First-principles data

| formula | space group | theory | nearest-neighbour Se–O distance [Å] | nearest-neighbour Sb–O distance [Å] | nearest-neighbour Cr–O distance [Å] |
|---|---|---|---|---|---|
| CrSb(SeO3)4 | P21/c | r2SCAN+U | 1.66 | 1.96 | 1.97 |